NiPt9Ga2 (P4/mmm) by r²SCAN → plasma frequency 3.82 eV, r.m.s. Fermi speed 3.16 ×10⁵ m/s, ρλ 11.6 ×10⁻¹⁶ Ω m², ħω_p,min 3.09 eV, maximum Drude plasma frequency 4.13 eV, resistivity–mean free path product along the best axis 9.91 ×10⁻¹⁶ Ω m²
Bi6WO12 (R-3, no. 148), Bi self-interstitial (Bi_i) by r2SCAN+rVV10 with HSE06 band edges → ε(+/3+) − Ev 1.94 eV, Ec − ε(+/3+) 1.38 eV, ε(−/+) − Ev 2.29 eV, Ec − ε(−/+) 1.03 eV
GaAl4N5 (I-4, no. 82), under 5 GPa by PET-MAD-S 1.6 (machine-learned potential) → average κL at 300 K 108.1 W/m-K, 300 K lattice thermal conductivity (LTC) transverse to the c axis 112.1 W/m-K, lattice contribution to the c-axis thermal conductivity at 300 K 100.1 W/m-K, orientation-averaged phonon thermal conductivity at 300 K for isotopically pure material 112.5 W/m-K
FePd5Pt6 (Immm, no. 71) by r²SCAN → magnetic moment at the Fe site 3.57 Bohr magnetons